formula	symmetry	system	functional	result
BeZnTe₂	P4̄m2	biaxial ε∥ = +0.75%, (001) plane	DFT (PBEsol)	unit-cell edge length a 4.150 Å; unit-cell parameter c 5.836 Å; ρ_calc 5.446 g/cm3; mean nearest-neighbor separation 2.503 Å; shortest Be nearest-neighbour distance 2.468 Å; distance from beryllium to the furthest atom in its first coordination sphere 2.468 Å
Nb₂AsP	R3m	at the lattice parameters of Hf₂AsP	HSE12s	calculated bandgap energy 0.00 eV